DFT results

Compound & Symmetry & Functional & Result \\
\hline
ScRh$_{3}$H$_{5}$ & P$\bar{4}$2m, #111 & DFT (r2SCAN) & unit cell volume (9 atoms) 76.77 Å³; volume per atom 8.530 Å³ \\
BaMgSe$_{2}$ & R3m, #160 & MS2 & unit cell volume (hexagonal axes) 326.1 Å³; number of atoms in the cell 12 \\
InGa$_{3}$Al$_{2}$Sb$_{6}$ & Cm, #8 & r2SCAN+SOC & unit cell volume (24 atoms) 721.4 Å³ \\
Gd$_{2}$Mn$_{7}$Bi$_{9}$ & P$\bar{3}$m1, #164 & r2SCAN+rVV10 & unit cell volume 460.6 Å³; number of formula units Z 1 \\
Cs$_{2}$HgCl & Cmcm, #63 & r2SCAN+SOC & unit cell volume (Z = 4) 750.2 Å³ \\
InAl3As4 & Cc & MACE-MPA-0+D3(BJ) (machine-learned potential) & unit cell volume 768.1 Å³; number of formula units Z 4 \\
Ni$_{3}$Cd$_{2}$S$_{2}$ & R$\bar{3}$m, #166 & DFT (r2SCAN) & unit cell volume (hexagonal axes, 21 atoms) 338.3 Å³ \\
MnFePtNi$_{9}$ & Amm2, #38 & PET-OMat-S (machine-learned potential) & unit cell volume (24 atoms) 275.7 Å³; volume per atom 11.49 Å³ \\
pyrite-type ZnF$_{2}$ & - & DFT (r2SCAN) & unit cell volume 126.2 Å³; number of formula units Z 4 \\
half-Heusler LiMgAs & - & DFT (PBEsol) & unit cell volume 233.0 Å³; number of atoms in the cell 12 \\
alpha-Cr & - & DFT (r2SCAN) & unit cell volume 22.39 Å³; number of atoms in the cell 2; volume per atom 11.20 Å³ \\
HfWN$_{2}$ & P4/mmm, #123 & DFT (r2SCAN) & unit cell volume 43.44 Å³; number of formula units Z 1; volume per atom 10.86 Å³ \\
LiZrSb & P4/nmm, #129 & DFT (r2SCAN) & unit cell volume (6 atoms) 145.4 Å³; volume per atom 24.23 Å³ \\
TaCl3 & C2/m & optB86b-vdW & unit cell volume (Z = 4) 367.4 Å³ \\
Sr$_{4}$IrIn & C2/c, #15 & DFT (r2SCAN) & unit cell volume 844.3 Å³; number of atoms in the cell 24; volume per atom 35.18 Å³ \\
Ta$_{2}$MnAl$_{3}$ & P6$_{3}$/mmc, #194 & DFT (r2SCAN) & unit cell volume 182.6 Å³; number of formula units Z 2 \\